Calculated properties

Compound  Space group  Theory  Result
ThRu2P2  P4/nmm  r2SCAN  volume of the unit cell 165.6 Å³; number of formula units Z 2
Cd2Si2AsP3  P-4  r2SCAN+rVV10  volume of the unit cell 693.8 Å³; number of formula units Z 4
HfAgGe2  P4/nmm  r2SCAN  volume of the unit cell 141.4 Å³; number of formula units Z 2
CaMgF4  Cmmm  PBE+D3  volume of the unit cell (12 atoms) 166.4 Å³
CrFeGa2  P4/mmm  PBE  volume of the unit cell (Z = 1) 53.51 Å³; volume per atom 13.38 Å³
Rb4Pa3PuS12  Im-3m  r2SCAN+rVV10  volume of the unit cell (40 atoms) 1136 Å³
Tl3CdCl5  I4/mcm  r2SCAN+rVV10  volume of the unit cell 1011 Å³; number of atoms in the cell 36
L12 TiPt3  -  PBE  volume of the unit cell (4 atoms) 61.33 Å³; volume per atom 15.33 Å³